First-principles data

As3 B4 In1 P1 Sb1 (space group P1, no. 1) | HSE06 hybrid DFT (remark: doubtful: it includes the strain energy of another functional's geometry) | energy of mixing ΔE_mix (reference states: InB₄PSb₄ and InB₄PAs₄, both in space group I4̄): 20.62 meV per atom